Calculated properties

| formula | symmetry | case | theory | result |
|---|---|---|---|---|
| CoPt₄Cu₅ | P1̄ | - | PBEsol | lowest optical phonon at the zone centre (negative if imaginary) 74.43 cm⁻¹ |
| TaMoCo₂ | Cmmm | - | vdW-DF2 | lowest optical phonon at the zone centre (negative if imaginary) 50.49 cm⁻¹ |
| ZnSnO₃ (zinc metastannate) | C2/m | - | r2SCAN+rVV10 | lowest optical phonon at the zone centre (negative if imaginary) 99.94 cm⁻¹ |
| CdZn2S3 | P3m1 | at 1.5 GPa | r2SCAN | lowest optical phonon at the zone centre (negative if imaginary) 44.15 cm⁻¹ |
| LiTiRhGe | F-43m | - | PET-OMAD-S (machine-learned potential) | lowest optical phonon at the zone centre (negative if imaginary) 193.2 cm⁻¹; mean lattice thermal conductivity at 300 K 13.67 W/(m K); mean lattice thermal conductivity at 300 K with a single isotope of each element 14.17 W/(m K) |
| L12 Fe₃Ge | - | -2% uniaxial deformation along [111] | HSE06 | lowest optical phonon at the zone centre (negative if imaginary) 193.8 cm⁻¹ |
| LuYTa₂O₈ | P2 | - | HSE06 | lowest optical phonon at the zone centre (negative if imaginary) 92.49 cm⁻¹ |
| Pb₃AsClBr₂ | P4/mmm | - | PBEsol | lowest optical phonon at the zone centre (negative if imaginary) -82.77 cm⁻¹ |
| TaTe₄ (tantalum tetratelluride) | P4/mcc | under +1.12% shear between [110] and [001] | PET-OMat-S (machine-learned potential) | lowest optical phonon at the zone centre (negative if imaginary) 64.19 cm⁻¹ |
| GaAlAsSb | R3m | +4.5% shear strain between [11-20] and [0001] | PBEsol | lowest optical phonon at the zone centre (negative if imaginary) 37.42 cm⁻¹ |
| CoCuTi₂ | Imm2 | at the lattice parameters of CoCuAl₂ | PBEsol | lowest optical phonon at the zone centre (negative if imaginary) 166.6 cm⁻¹ |
| SrMg2N2 | P-3m1 | +2% biaxial strain in the (0001) plane | r2SCAN | lowest optical phonon at the zone centre (negative if imaginary) 139.1 cm⁻¹; mean lattice thermal conductivity at 300 K 9.052 W/(m K); lattice thermal conductivity across the c axis at 300 K 9.685 W/(m K); lattice thermal conductivity along the c axis at 300 K 7.787 W/(m K); mean lattice thermal conductivity at 300 K with a single isotope of each element 9.178 W/(m K) |
| Pt₂Ni₄Al₃Ge₃ | I4/mmm | - | PBEsol | lowest optical phonon at the zone centre (negative if imaginary) -48.05 cm⁻¹ |
| LaSrMgIn | F4̄3m | - | PET-OMat-S (machine-learned potential) | lowest optical phonon at the zone centre (negative if imaginary) 81.24 cm⁻¹ |
| VCrCo₆ | P6̄m2 | - | r2SCAN | lowest optical phonon at the zone centre (negative if imaginary) 162.5 cm⁻¹ |
| TeSe₂ | C2/m | -1% uniaxial deformation along [001] | r2SCAN+D3(BJ) | lowest optical phonon at the zone centre (negative if imaginary) -80.44 cm⁻¹ |
| NbTi₃C₄ | Pmmm | - | MACE-MPA-0 (machine-learned potential) | lowest optical phonon at the zone centre (negative if imaginary) 188.2 cm⁻¹ |
| Nb₂MoO₈ | P1 | (001) in-plane biaxial strain of +0.8% | r2SCAN | lowest optical phonon at the zone centre (negative if imaginary) 62.19 cm⁻¹; mean electronic relative permittivity 4.768; long-wavelength refractive index (mean over directions) 2.183 |
| AlRh₂Si | P4/mmm | - | PBEsol | lowest optical phonon at the zone centre (negative if imaginary) 78.34 cm⁻¹ |
| TiWPtAl3 | Amm2 | - | SevenNet-0 (machine-learned potential) | lowest optical phonon at the zone centre (negative if imaginary) 72.45 cm⁻¹ |
| Ni₃In₂Se₂ shandite | - | at p = 4 GPa | SevenNet-0 (machine-learned potential) | lowest optical phonon at the zone centre (negative if imaginary) 59.33 cm⁻¹ |
| Li₂Sr₂BrCl₅ | P1 | at the lattice parameters of Li₂Ca₂BrCl₅ | HSE06 | lowest optical phonon at the zone centre (negative if imaginary) 65.30 cm⁻¹ |
| Tl2PdHgI6 | C2/m | - | PBEsol | lowest optical phonon at the zone centre (negative if imaginary) 13.96 cm⁻¹ |
| Ga₃Al₃B₂P₈ | R3m | - | r2SCAN | lowest optical phonon at the zone centre (negative if imaginary) 49.43 cm⁻¹; mean lattice thermal conductivity at 300 K 20.19 W/(m K); lattice thermal conductivity across the c axis at 300 K 23.96 W/(m K); lattice thermal conductivity along the c axis at 300 K 12.65 W/(m K); mean lattice thermal conductivity at 300 K with a single isotope of each element 20.77 W/(m K) |